Simulation summary

| crystal | space group | case | theory | ρλ along the c-axis [10⁻¹⁶ Ω m²] |
|---|---|---|---|---|
| tetragonal BaZnSnSi2 (barium zinc tin silicide) | I-4m2 | using the BaZnAlSi2 cell parameters | PBEsol | 8.715 |
| tetragonal intermetallic RhRu2Al3 | P4/mmm | - | PBEsol | 10.10 |
| tetragonal intermetallic Zr4AgZn | P4/mmm | using the Ti4AgZn cell parameters | r2SCAN | 15.19 |
| TaPd2Cu | I4/mmm | - | r2SCAN | 25.33 |